First-principles data

Compound; Space group; Functional; Result
CaCuIrO₅; P1, No. 1; r2SCAN; "mean Ca on-site force constant 102 N/m; mean Cu on-site force constant 193 N/m; mean Ir on-site force constant 639 N/m; mean O on-site force constant 204 N/m"
Ba₂SeO₅; I4mm, No. 107; r2SCAN; "mean Ba on-site force constant 95 N/m; mean Se on-site force constant 742 N/m; mean O on-site force constant 205 N/m"
Cu₃SbSe₄; P4̄3m, No. 215; r2SCAN; "mean Cu on-site force constant 69 N/m; mean Sb on-site force constant 144 N/m; mean Se on-site force constant 112 N/m"
Cu₂ZnMnS₄; I4̄2m, No. 121; r2SCAN; "mean Cu on-site force constant 90 N/m; mean Zn on-site force constant 101 N/m; mean Mn on-site force constant 150 N/m; mean S on-site force constant 136 N/m"
TbBi₂O₄I; P4/mmm, No. 123; r2SCAN; "mean Tb on-site force constant 181 N/m; mean Bi on-site force constant 203 N/m; mean O on-site force constant 148 N/m; mean I on-site force constant 43 N/m"
barium hexafluoroiridate(IV) (BaIrF₆); R3̄, No. 148; r2SCAN; "mean Ba on-site force constant 78 N/m; mean Ir on-site force constant 813 N/m; mean F on-site force constant 142 N/m"
LaNiSn₂; Cmcm, No. 63; r2SCAN; "mean La on-site force constant 80 N/m; mean Ni on-site force constant 111 N/m; mean Sn on-site force constant 124 N/m"
Zn2GaO2N; Cmc21; r2SCAN; "mean Zn on-site force constant 167 N/m; mean Ga on-site force constant 324 N/m; mean O on-site force constant 200 N/m; mean N on-site force constant 317 N/m"
Mg₂RuO₄; P4₁22, No. 91; r2SCAN; "mean Mg on-site force constant 186 N/m; mean Ru on-site force constant 510 N/m; mean O on-site force constant 219 N/m"
K₂AgAuTe₂; P6̄m2, No. 187; r2SCAN+rVV10; "mean K on-site force constant 29 N/m; mean Ag on-site force constant 60 N/m; mean Au on-site force constant 53 N/m; mean Te on-site force constant 90 N/m"
Mg₂Pd₃O₈; C2/m, No. 12; r2SCAN; "mean Mg on-site force constant 145 N/m; mean Pd on-site force constant 626 N/m; mean O on-site force constant 237 N/m"
melilite-type Ba₂MnSi₂O₇; -; r2SCAN+U; "mean Ba on-site force constant 104 N/m; mean Mn on-site force constant 173 N/m; mean Si on-site force constant 726 N/m; mean O on-site force constant 274 N/m"
Li2RuF6; P42/mnm; r2SCAN; "mean Li on-site force constant 49 N/m; mean Ru on-site force constant 721 N/m; mean F on-site force constant 147 N/m"